Computed values

formula & space group & system & lab value & method & remark & result \\
\hline
Mg3Ga8 & Immm & - & - & r2SCAN meta-GGA & - & volume-specific absorption cross-section σ_abs/V of a small sphere in H₂O (400–700 nm) 9.2 μm²/μm³; volume-specific absorption cross-section σ_abs/V of a small sphere in H₂O (700–1350 nm) 4.0 μm²/μm³ \\
wurtzite GaN & P63mc & point defect v_N, in the growth that favours it most & - & r²SCAN with HSE06 band edges & further charges may be stable & formation energy in the +3 charge state with the Fermi level at the valence band maximum -0.71 eV; formation energy in the +2 charge state with the Fermi level at the valence band maximum -0.31 eV; formation energy in the +1 charge state with the Fermi level at the valence band maximum 0.05 eV; formation energy in the 0 charge state with the Fermi level at the valence band maximum 2.95 eV; formation energy in the -1 charge state with the Fermi level at the valence band maximum 6.04 eV \\
Ta3AuN & Cmcm & - & - & r2SCAN meta-GGA & - & ε_1 at 633 nm 4.6; Im(ε) at 633 nm 22 \\
B1 BaSe & - & - & density 5.02 g/cm³ (cubic, 298 K), cohesive energy 191 kcal/mol, or 4.14 eV per atom (298 K) & r²SCAN+rVV10 & - & density 4.98 g/cm³; cohesive energy per atom 4.86 eV per atom \\
Ho2Cu(SO4)2(TeO3)2 & P-1 & - & - & HSE06 hybrid DFT & 4f levels left out & computed smallest valence-to-conduction band separation at the same k-point 4.36 eV; computed E_gap with SO coupling 4.32 eV \\
melt-quenched amorphous Se40Sb35Ge25 & - & - & - & r²SCAN+rVV10 & a learned potential made the glass & harmonic vibrational heat capacity per unit mass at 500 K 0.266 kJ/(kg K); harmonic vibrational heat capacity per unit mass at 600 K 0.267 kJ/(kg K) \\
Ca3Pt4Al7 & I4/mmm & - & - & r2SCAN meta-GGA & - & density 6.77 g/cm³; decomposition energy ΔE_d (compound minus competing phases) 218 meV/atom; cohesive energy per atom 4.62 eV per atom; N(E_F) 0.53 per eV per atom \\
KLiMgTe2 & P3m1 & - & - & DFT (PBEsol) & - & minimum optical phonon frequency ω_min at the Γ point (imaginary modes negative) 55.70 1/cm; ε_∞ (isotropic average) 4.941; directionally averaged long-wavelength refractive index 2.223; birefringence n_∥ − n_⊥ relative to the optic axis -0.077 \\
La3AmO7 & Cmcm & - & - & r2SCAN meta-GGA & - & electron effective mass 11.00 m₀ \\
Rb2AsI5 & I4mm & - & - & r²SCAN+rVV10 & - & m_h* (ab plane) 1.6 m₀; m_h* (∥ c) 4.8 m₀ \\
Ge3Si13 & P1 & - & - & r2SCAN meta-GGA & signs depend on the cell's orientation & second-order nonlinear coefficient d33 -0.78 pm/V; second-order nonlinear coefficient d23 -0.42 pm/V; second-order nonlinear coefficient d12 0.28 pm/V; second-order nonlinear coefficient d22 -0.25 pm/V; second-order nonlinear coefficient d16 0.15 pm/V; second-order nonlinear coefficient d13 0.10 pm/V \\
ZrGeSeS3 & Cmc21 & - & - & r²SCAN+rVV10 shifted to the HSE06 gap & - & computed onset energy in excess of the band gap E_g 0.32 eV; direct optical absorption onset E_onset at 10 μm⁻¹ 2.18 eV; direct absorption coefficient at 589 nm 6.1 per μm; ideal solar cell efficiency for a 0.5 μm thick absorber with direct absorption only 23.0 % \\
Ag2GaBSe4 & Aem2 & - & - & r2SCAN meta-GGA & doubtful: it includes the strain energy of another functional's geometry & enthalpy of formation -0.29 eV per atom \\
alpha-NbO2 & I41/a & point defect Ga_i & - & r2SCAN meta-GGA & with the framework broken & single-atom gallium binding energy in the host -2.75 eV \\
CdInSbTe & R3m & point defect Cd_In & - & HSE06 hybrid DFT & - & (0/1-) charge transition level above the VBM 0.03 eV; (0/1-) charge transition level below the CBM 0.78 eV \\
Ba5Ga2Al3Ge & P-6m2 & - & - & r2SCAN meta-GGA & - & d_NN(Ga–Al) 2.67 Å; d_NN(Ba–Ga) 3.41 Å; d_NN(Ba–Ge) 3.41 Å; smallest barium–barium separation d_min 3.67 Å \\